First-principles data

When a configurationally random alloy of Mg(VₓAl₁₋ₓ)₂O₄ (x = 0.625) (No. 88) is calculated with r2SCAN+U, the mixing enthalpy is 11.3 meV/atom and the crystallographic density D_x is 3.99 g/cm^3.
When a configurationally random alloy of ScNbₓTa₁₋ₓO₄ (x = 0.1) (No. 13) is calculated with r2SCAN, the mixing enthalpy is 0.0 meV/atom, the regular-solution coefficient of the mixing energy is -0.001 eV per shared site, the crystallographic density D_x is 6.68 g/cm^3 and the relative volume deviation from Vegard's law is 0.0 %.
We ran r2SCAN on a random alloy of Mo3SSe3 (R-3) and found that its mixing enthalpy is 2.8 meV/atom, its regular-solution coefficient of the mixing energy is 0.026 eV per shared site, its crystallographic density D_x is 6.19 g/cm^3 and its relative volume deviation from Vegard's law is -0.4 %.
When a configurationally random alloy of PdₓNi₁₋ₓTe₂ (x = 0.25) (No. 164) is calculated with r2SCAN+rVV10, the mixing enthalpy is 4.6 meV/atom, the regular-solution coefficient of the mixing energy is 0.074 eV per shared site, the crystallographic density D_x is 7.79 g/cm^3 and the relative volume deviation from Vegard's law is 0.3 %.